DFT results

Cd2ZnO3 (Imm2), electrons by HSE06 + spin-orbit coupling → Seebeck coefficient at 600 K and a carrier concentration of 1e+18 cm⁻³ -367 uV/K, Seebeck coefficient at 600 K and a carrier concentration of 1e+19 cm⁻³ -182 uV/K, Seebeck coefficient at 600 K and a carrier concentration of 1e+20 cm⁻³ -59 uV/K
Mg3Nb2O8 (Cmce, orthorhombic), magnesium vacancy, site 8e at 0.25 0.13 0.25, in the growth that favours it most by r²SCAN with HSE06 band edges → formation energy (E_F = E_g/2) 1.70 eV
HfSn3S3Se5 (P3m1, trigonal), +1.5% uniaxial strain along [11-20], other dimensions held by SevenNet-0+D3(BJ) (machine-learned potential) → frequency of the lowest Γ-point optical mode (negative values denote imaginary frequencies) 12.20 cm-1
K2FeGeTe4 (I-42m, tetragonal) by PET-OMat-S (machine-learned potential) → formation energy per atom -0.44 eV per atom
NbBSe (R-3m, rhombohedral) by HSE06+D3(BJ) → formation energy per atom -1.00 eV per atom
Sc7Ru2Te2 (Imm2) by r2SCAN meta-GGA → bulk modulus 80 GPa
Sm3Os2O10 (P-1, triclinic) by r2SCAN meta-GGA → abs(m_s) on Os (SOC, no 4f moments) 0.49 Bohr magnetons
La8C3NCl4 (R-3m, rhombohedral) by r2SCAN meta-GGA → N 2p PDOS per atom integrated over occupied states 3.9, centroid of the occupied N 2p PDOS (E_F = 0) -3.09 eV, Cl 3p PDOS per atom integrated over occupied states 5.3, centroid of the occupied Cl 3p PDOS (E_F = 0) -6.54 eV